Simulation summary

Calculations on Cl on O's site in cerussite (PbCO3) [Pnma] (site 4c at 0.1 0.25 0.59) with hybrid DFT (HSE06) yield a trap level Et − Ev (+1/-1) of 2.89 eV and a trap depth Ec − Et (+1/-1) of 1.74 eV. Calculations on a lithium self-interstitial (Li_{i}) in Li8N2Te [I4_1md, tetragonal] with r²SCAN with HSE06 band edges yield a trap level Et − Ev (+1/0) of 3.21 eV and a trap depth Ec − Et (+1/0) of 0.18 eV. Calculations on antisite selenium on the aluminum sublattice (SeAl) in chalcopyrite AlCuSe2 with r²SCAN with HSE06 band edges yield a trap level Et − Ev (+1/0) of 0.56 eV, a trap depth Ec − Et (+1/0) of 1.72 eV, a trap level Et − Ev (-1/-2) of 1.65 eV, a trap depth Ec − Et (-1/-2) of 0.63 eV, a trap level Et − Ev (-2/-3) of 2.22 eV and a trap depth Ec − Et (-2/-3) of 0.06 eV. Calculations on interstitial H in orthorhombic ZnGeN2 [Pna21] with DD-RSH-CAM yield a trap level Et − Ev (+1/-1) of 3.55 eV and a trap depth Ec − Et (+1/-1) of 0.21 eV. With r²SCAN with HSE06 band edges, we obtain for a hydrogen interstitial (H_{i}) in TiSi2-type Al2Ru a trap level Et − Ev (+1/0) of 0.58 eV and a trap depth Ec − Et (+1/0) of 0.01 eV. Calculations on a phosphorus–silicon defect pair (PSi–SiN) in beta-N4Si3 with DFT (r2SCAN) (remark: some electrons of P_Si–Si_N(-3) may be the host's own; some electrons of P_Si–Si_N(-4) may be the host's own; P_Si–Si_N(-4) may not be converged; P_Si–Si_N can rearrange into a lower defect; the host may rearrange around P_Si–Si_N(-4)) yield a trap level Et − Ev (-3/-4) of 4.77 eV. Calculations on a gadolinium-on-strontium substitution (GdSr) in GaN3Sr3 [P6_3/m, hexagonal] with hybrid DFT (HSE06) (remark: 4f levels left out) yield a trap level Et − Ev (+1/0) of 1.41 eV and a trap depth Ec − Et (+1/0) of 0.02 eV. Calculations on a nitrogen–sulfur defect pair (NC–SC) in C [Fd-3m, cubic] with hybrid DFT (HSE06) (remark: N_C–S_C(-1) has rearranged away from the named sites; N_C–S_C(-2) has rearranged away from the named sites; at or just beyond a band edge in HSE06) yield a trap level Et − Ev (-1/-2) of 5.32 eV and a trap depth Ec − Et (-1/-2) of -0.01 eV.